First-principles data

crystal	method	shortest distance across [Å]	interface dipole [eV]
P63/mmc Dy(0001) on Pnma GdScO3(110)	r2SCAN+rVV10	2.16	0.49
Zr3O(10-11) on top of GeSe(001)	r2SCAN+rVV10	2.48	-1.11
Au(110) on top of KErS2(10-14)	r2SCAN+rVV10	2.44	1.80
Ti(0001) on top of cubic CdSe(110)	r2SCAN+rVV10	2.49	0.350